Simulation summary

## monoclinic hafnium oxide, Ca_{Hf}–Ba_{Hf} center
HSE06 hybrid DFT results
remark: the host may rearrange around Ba_Hf–Ca_Hf(+1); a lower state of Ba_Hf–Ca_Hf(+1) may be missing; the host may rearrange around Ba_Hf(+1); a lower state of Ba_Hf(+1) may be missing; the host may rearrange around Ca_Hf(0)
binding energy (positive if they attract) (Fermi level at the host's own trapped hole's level): 1.82 eV

## baddeleyite (zirconia), Ge_{Zr}–Ga_{Zr} center
PBE0 results
remark: the host may rearrange around Ga_Zr–Ge_Zr(+1); a level of Ga_Zr–Ge_Zr may be missing
binding energy (positive if they attract) (Ga_Zr(0) + Ge_Zr(+1) → Ga_Zr–Ge_Zr(+1)): 0.55 eV

## β-Si3N4 [P63/m], O on N's site next to interstitial O
HSE06 hybrid DFT results
binding energy (positive if they attract) (Fermi level at the valence band's top): -0.38 eV

## diamond cubic silicon, Naᵢ–Zn_{Si} center
HSE06 hybrid DFT results
binding energy (positive if they attract) (Zn_Si(-1) + Na_i(+1) → Zn_Si–Na_i(0)): 0.83 eV
binding energy (positive if they attract) (Zn_Si(-2) + Na_i(+1) → Zn_Si–Na_i(-1)): 1.17 eV

## 4H-silicon carbide, Hᵢ–O_{C} center
r2SCAN meta-GGA results
binding energy (positive if they attract) (O_C(+2) + H_i(+1) → O_C–H_i(+3)): -0.82 eV
binding energy (positive if they attract) (O_C(+2) + H_i(-1) → O_C–H_i(+1)): 1.95 eV
binding energy (positive if they attract) (O_C(0) + H_i(-1) → O_C–H_i(-1)): 0.56 eV

## beta-gallium oxide [C2/m], Hᵢ–Li_{Ga} center
HSE06 hybrid DFT results
binding energy (positive if they attract) (Fermi level at mid-gap): 1.42 eV
binding energy (positive if they attract) (Fermi level at the conduction band's bottom): 1.42 eV
binding energy (positive if they attract) (between neutral defects): 3.98 eV